| Compound | Symmetry | System | Theory | Calculated electronic band gap [eV] |
|---|---|---|---|---|
| C3H3BrO2 | No. 36 | pressurized to 3 GPa | r²SCAN+rVV10 | 3.10 |
| TiNpNa2S4 | No. 10 | - | HSE06 | 0.61 |